Y4CuS2 (Cmcm) was studied in DFT (r2SCAN), where its ratio of absorption cross-section to particle volume for a small sphere suspended in water at wavelengths of 400 to 700 nm equals 26 μm²/μm³ and its ratio of absorption cross-section to particle volume for a small sphere suspended in water at wavelengths of 700 to 1350 nm equals 8.6 μm²/μm³.
Within DFT (r2SCAN), Y2IrSi3 (P63/mmc) is found to have a ratio of absorption cross-section to particle volume for a small sphere suspended in water at wavelengths of 400 to 700 nm of 14 μm²/μm³ and a ratio of absorption cross-section to particle volume for a small sphere suspended in water at wavelengths of 700 to 1350 nm of 5.6 μm²/μm³.
Sc4Rh12P (Im-3m) was studied in DFT (r2SCAN), where its ratio of absorption cross-section to particle volume for a small sphere suspended in water at wavelengths of 400 to 700 nm equals 13 μm²/μm³ and its ratio of absorption cross-section to particle volume for a small sphere suspended in water at wavelengths of 700 to 1350 nm equals 4.2 μm²/μm³.
ZrCuIn (P63mc) was studied in DFT (r2SCAN), where its ratio of absorption cross-section to particle volume for a small sphere suspended in water at wavelengths of 400 to 700 nm equals 15 μm²/μm³ and its ratio of absorption cross-section to particle volume for a small sphere suspended in water at wavelengths of 700 to 1350 nm equals 4.7 μm²/μm³.
Within DFT (r2SCAN), Y5NiS4 (C2/m) is found to have a ratio of absorption cross-section to particle volume for a small sphere suspended in water at wavelengths of 400 to 700 nm of 28 μm²/μm³ and a ratio of absorption cross-section to particle volume for a small sphere suspended in water at wavelengths of 700 to 1350 nm of 11 μm²/μm³.
MgZn5Ga8 (I-4) was studied in DFT (r2SCAN), where its ratio of absorption cross-section to particle volume for a small sphere suspended in water at wavelengths of 400 to 700 nm equals 5.5 μm²/μm³ and its ratio of absorption cross-section to particle volume for a small sphere suspended in water at wavelengths of 700 to 1350 nm equals 1.7 μm²/μm³.
Within DFT (r2SCAN), Ti4Co5Ga (P4/mmm) is found to have a ratio of absorption cross-section to particle volume for a small sphere suspended in water at wavelengths of 400 to 700 nm of 8.0 μm²/μm³ and a ratio of absorption cross-section to particle volume for a small sphere suspended in water at wavelengths of 700 to 1350 nm of 5.1 μm²/μm³.
Ca4HgSn2 (R-3m) was studied in DFT (r2SCAN), where its ratio of absorption cross-section to particle volume for a small sphere suspended in water at wavelengths of 400 to 700 nm equals 17 μm²/μm³ and its ratio of absorption cross-section to particle volume for a small sphere suspended in water at wavelengths of 700 to 1350 nm equals 3.0 μm²/μm³.
Pd6Sn2P (P-62m) was studied in DFT (r2SCAN), where its ratio of absorption cross-section to particle volume for a small sphere suspended in water at wavelengths of 400 to 700 nm equals 17 μm²/μm³ and its ratio of absorption cross-section to particle volume for a small sphere suspended in water at wavelengths of 700 to 1350 nm equals 4.3 μm²/μm³.
Ba2MgAg3 (Fmmm) was studied in DFT (r2SCAN), where its ratio of absorption cross-section to particle volume for a small sphere suspended in water at wavelengths of 400 to 700 nm equals 42 μm²/μm³ and its ratio of absorption cross-section to particle volume for a small sphere suspended in water at wavelengths of 700 to 1350 nm equals 6.9 μm²/μm³.
Within DFT (r2SCAN), Pd9Ag2Sb (P4/mmm) is found to have a ratio of absorption cross-section to particle volume for a small sphere suspended in water at wavelengths of 400 to 700 nm of 18 μm²/μm³ and a ratio of absorption cross-section to particle volume for a small sphere suspended in water at wavelengths of 700 to 1350 nm of 4.0 μm²/μm³.
CaPtN (P42/mmc) was studied in DFT (r2SCAN), where its ratio of absorption cross-section to particle volume for a small sphere suspended in water at wavelengths of 400 to 700 nm equals 32 μm²/μm³ and its ratio of absorption cross-section to particle volume for a small sphere suspended in water at wavelengths of 700 to 1350 nm equals 4.3 μm²/μm³.
Within DFT (r2SCAN), RbCd2F6 (P-31m) is found to have a ratio of absorption cross-section to particle volume for a small sphere suspended in water at wavelengths of 400 to 700 nm of 12 μm²/μm³ and a ratio of absorption cross-section to particle volume for a small sphere suspended in water at wavelengths of 700 to 1350 nm of 11 μm²/μm³.
Within DFT (r2SCAN), CaPt3AuB (P6/mmm) is found to have a ratio of absorption cross-section to particle volume for a small sphere suspended in water at wavelengths of 400 to 700 nm of 18 μm²/μm³ and a ratio of absorption cross-section to particle volume for a small sphere suspended in water at wavelengths of 700 to 1350 nm of 4.2 μm²/μm³.
Within DFT (r2SCAN), Ca5Zn4Ga (P4/mmm) is found to have a ratio of absorption cross-section to particle volume for a small sphere suspended in water at wavelengths of 400 to 700 nm of 31 μm²/μm³ and a ratio of absorption cross-section to particle volume for a small sphere suspended in water at wavelengths of 700 to 1350 nm of 6.5 μm²/μm³.
Within DFT (r2SCAN), ScTaCr4 (F-43m) is found to have a ratio of absorption cross-section to particle volume for a small sphere suspended in water at wavelengths of 400 to 700 nm of 9.9 μm²/μm³ and a ratio of absorption cross-section to particle volume for a small sphere suspended in water at wavelengths of 700 to 1350 nm of 2.3 μm²/μm³.
Within DFT (r2SCAN), VRhSb (F-43m) is found to have a ratio of absorption cross-section to particle volume for a small sphere suspended in water at wavelengths of 400 to 700 nm of 9.4 μm²/μm³ and a ratio of absorption cross-section to particle volume for a small sphere suspended in water at wavelengths of 700 to 1350 nm of 5.4 μm²/μm³.
RhBiSb (P21/c) was studied in DFT (r2SCAN), where its ratio of absorption cross-section to particle volume for a small sphere suspended in water at wavelengths of 400 to 700 nm equals 7.9 μm²/μm³ and its ratio of absorption cross-section to particle volume for a small sphere suspended in water at wavelengths of 700 to 1350 nm equals 3.1 μm²/μm³.
Within DFT (r2SCAN), Mg3CuZn2 (Cmcm) is found to have a ratio of absorption cross-section to particle volume for a small sphere suspended in water at wavelengths of 400 to 700 nm of 7.6 μm²/μm³ and a ratio of absorption cross-section to particle volume for a small sphere suspended in water at wavelengths of 700 to 1350 nm of 1.8 μm²/μm³.
Within DFT (r2SCAN), Ni2RuZn (P4/mmm) is found to have a ratio of absorption cross-section to particle volume for a small sphere suspended in water at wavelengths of 400 to 700 nm of 11 μm²/μm³ and a ratio of absorption cross-section to particle volume for a small sphere suspended in water at wavelengths of 700 to 1350 nm of 3.3 μm²/μm³.
Ca2Ni4AsP3 (P-4m2) was studied in DFT (r2SCAN), where its ratio of absorption cross-section to particle volume for a small sphere suspended in water at wavelengths of 400 to 700 nm equals 26 μm²/μm³ and its ratio of absorption cross-section to particle volume for a small sphere suspended in water at wavelengths of 700 to 1350 nm equals 6.5 μm²/μm³.
Ba2Pd3Sn (R-3m) was studied in DFT (r2SCAN), where its ratio of absorption cross-section to particle volume for a small sphere suspended in water at wavelengths of 400 to 700 nm equals 21 μm²/μm³ and its ratio of absorption cross-section to particle volume for a small sphere suspended in water at wavelengths of 700 to 1350 nm equals 7.2 μm²/μm³.
Within DFT (r2SCAN), YCu6Zn6 (Immm) is found to have a ratio of absorption cross-section to particle volume for a small sphere suspended in water at wavelengths of 400 to 700 nm of 23 μm²/μm³ and a ratio of absorption cross-section to particle volume for a small sphere suspended in water at wavelengths of 700 to 1350 nm of 2.4 μm²/μm³.
Hf2ZnIn (P4/mmm) was studied in DFT (r2SCAN), where its ratio of absorption cross-section to particle volume for a small sphere suspended in water at wavelengths of 400 to 700 nm equals 17 μm²/μm³ and its ratio of absorption cross-section to particle volume for a small sphere suspended in water at wavelengths of 700 to 1350 nm equals 7.0 μm²/μm³.